{"compound": "CaGaSb", "space_group": "Pnma, #62", "method": "r²SCAN+rVV10", "m*_DOS (electrons) [mₑ]": 1.9, "effective density of states for electrons at T = 300 K [per cm³]": 6.6e+19, "energy offset of the second conduction band from the first [eV]": 0.00, "hole mass [mₑ]": 0.26, "m*_DOS,h [mₑ]": 0.88, "effective density of states at the valence band edge at 300 K [per cm³]": 2.1e+19}
{"compound": "NaAcTi2O6", "space_group": "Imm2, #44", "method": "r2SCAN", "m*_DOS (electrons) [mₑ]": 1.6, "effective density of states for electrons at T = 300 K [per cm³]": 5.1e+19, "energy offset of the second conduction band from the first [eV]": 0.00, "hole mass [mₑ]": 2.3, "m*_DOS,h [mₑ]": 9.3, "effective density of states at the valence band edge at 300 K [per cm³]": 7.1e+20}
{"compound": "BaAgScSe3", "space_group": "Cmcm, #63", "method": "r²SCAN+rVV10", "m*_DOS (electrons) [mₑ]": 1.0, "effective density of states for electrons at T = 300 K [per cm³]": 2.5e+19, "energy offset of the second conduction band from the first [eV]": 0.08, "hole mass [mₑ]": 0.60, "m*_DOS,h [mₑ]": 0.67, "effective density of states at the valence band edge at 300 K [per cm³]": 1.4e+19}
{"compound": "Tl3ScS3", "space_group": "P2_1/m, #11", "method": "r²SCAN+rVV10", "m*_DOS (electrons) [mₑ]": 0.53, "effective density of states for electrons at T = 300 K [per cm³]": 9.7e+18, "energy offset of the second conduction band from the first [eV]": 0.00, "hole mass [mₑ]": 0.43, "m*_DOS,h [mₑ]": 0.92, "effective density of states at the valence band edge at 300 K [per cm³]": 2.2e+19}
{"compound": "RbAgRuBr6", "space_group": "C2, #5", "method": "r²SCAN+rVV10", "m*_DOS (electrons) [mₑ]": 9.5, "effective density of states for electrons at T = 300 K [per cm³]": 7.3e+20, "separation between the lowest conduction band and the next one of the same spin [eV]": 0.00, "hole mass [mₑ]": 4.7, "m*_DOS,h [mₑ]": 6.2, "effective density of states at the valence band edge at 300 K [per cm³]": 3.9e+20}
{"compound": "C5H5ON3", "space_group": "P-1, #2", "method": "r²SCAN+rVV10", "m*_DOS (electrons) [mₑ]": 4.1, "effective density of states for electrons at T = 300 K [per cm³]": 2.1e+20, "energy offset of the second conduction band from the first [eV]": 0.19, "hole mass [mₑ]": 2.4, "m*_DOS,h [mₑ]": 7.5, "effective density of states at the valence band edge at 300 K [per cm³]": 5.1e+20}
{"compound": "double perovskite Sr2CrOsO6", "space_group": "R-3, #148", "method": "r²SCAN+U", "m*_DOS (electrons) [mₑ]": 4.9, "effective density of states for electrons at T = 300 K [per cm³]": 2.8e+20, "separation between the lowest conduction band and the next one of the same spin [eV]": 0.00, "energy offset to the CBM of the other spin channel [eV]": 1.11, "hole mass [mₑ]": 2.1, "m*_DOS,h [mₑ]": 4.3}
{"compound": "Co3O3(PO4)", "space_group": "R3m, #160", "method": "r²SCAN+U", "m*_DOS (electrons) [mₑ]": 22, "effective density of states for electrons at T = 300 K [per cm³]": 2.5e+21, "separation between the lowest conduction band and the next one of the same spin [eV]": 0.03, "hole mass [mₑ]": 6.7, "m*_DOS,h [mₑ]": 6.4, "effective density of states at the valence band edge at 300 K [per cm³]": 4e+20}